Computed values

According to MACE-MPA-0 (machine-learned potential), Ag2MgPb [P63/mmc] has a unit-cell volume of 186.2 Å³ and a number of atoms in the cell of 8.